[DFT-r2SCAN] CaCdPH (space group P6_3mc): energy above the ground-state hull = 5 meV per atom, E_coh per atom = 2.92 eV/atom, crystal density = 4.03 g cm⁻³
[DFT-r2SCAN] ZnNiCr4S8 (space group F-43m): energy above the ground-state hull = 3 meV per atom, E_coh per atom = 4.11 eV/atom, crystal density = 3.99 g cm⁻³
[r2SCAN+U] EuNpO3 (space group Pnma): energy above the ground-state hull = 22 meV per atom, crystal density = 9.27 g cm⁻³
[r2SCAN+U] LiCoAlF6 (space group P4_2nm): energy above the ground-state hull = 0.0 meV per atom, crystal density = 3.71 g cm⁻³
[r2SCAN+rVV10] TlErS2 (space group R-3m) (remark: 4f levels left out): energy above the ground-state hull = 0.0 meV per atom, crystal density = 7.19 g cm⁻³, spin-orbit-corrected formation energy per atom = -1.704 eV/atom; vs measured: density = 6.9 g/cm³ (alpha-NaFeO2 type)
[r2SCAN+rVV10] C16H11Cl4CsO6 (space group P-1): energy above the ground-state hull = 271 meV per atom, E_coh per atom = 4.96 eV/atom, crystal density = 1.97 g cm⁻³
[DFT-r2SCAN] Sr3(Se2O5)(SeO3)Cl2 (space group Pnma): energy above the ground-state hull = 0.0 meV per atom, E_coh per atom = 4.39 eV/atom, crystal density = 4.14 g cm⁻³
[r2SCAN+U+rVV10] RbNaVI6 (space group P312): energy above the ground-state hull = 165 meV per atom, crystal density = 4.02 g cm⁻³, spin-orbit-corrected formation energy per atom = -0.816 eV/atom